Calculated properties

Mg2HgTe3 (I-4m2, No. 119)
functional: PBEsol
unit cell volume: 405.3 Å³
number of formula units Z: 2

SrLaAg2Ge2 (P-3m1)
functional: PBEsol
unit cell volume: 142.9 Å³
number of atoms in the cell: 6
volume per atom: 23.82 Å³

TaNbC2 (R-3m, No. 166)
functional: r2SCAN
unit cell volume (hexagonal axes, 12 atoms): 134.2 Å³

Cs3TlMn2Cl8 (P-3m1, No. 164)
functional: r2SCAN+U+rVV10
unit cell volume (14 atoms): 477.0 Å³

Nb (R-3m, No. 166)
functional: vdW-DF3-opt1
unit cell volume (hexagonal axes, 3 atoms): 52.84 Å³
volume per atom: 17.61 Å³

Ba12SrCa3Ru8O36 (P-3m1)
functional: r2SCAN
unit cell volume: 896.4 Å³
number of formula units Z: 1
volume per atom: 14.94 Å³

W3VMn8 (P3m1, No. 156)
functional: PBEsol
unit cell volume (Z = 1): 142.3 Å³

Ta5Nb3 (Im-3m, No. 229)
functional: PET-OMat-S (machine-learned potential)
unit cell volume: 292.3 Å³
number of formula units Z: 2

HgBr2 (P42/nmc)
functional: PET-MAD-S 1.6+D3(BJ) (machine-learned potential)
unit cell volume: 197.2 Å³
number of formula units Z: 2

Ti2RuAl (Immm)
functional: WC
unit cell volume: 119.8 Å³
number of atoms in the cell: 8

wurtzite CuCl
functional: AM05
unit cell volume (Z = 2): 76.69 Å³

SrCaZn2Cl8 (I-4)
functional: PET-MAD-S 1.6 (machine-learned potential)
unit cell volume: 584.4 Å³
number of atoms in the cell: 24

ScV2N2I (P-6m2, No. 187)
functional: optB88-vdW
unit cell volume: 86.56 Å³
number of atoms in the cell: 6
volume per atom: 14.43 Å³

BaC2O5 (P2/c, No. 13)
functional: r2SCAN
unit cell volume (Z = 2): 228.0 Å³
volume per atom: 14.25 Å³

Fe3Pt8 (C2/m)
functional: HSE06
unit cell volume: 324.0 Å³
number of atoms in the cell: 22

InGaAsN (I212121, No. 24)
functional: PBEsol
unit cell volume: 294.1 Å³
number of atoms in the cell: 16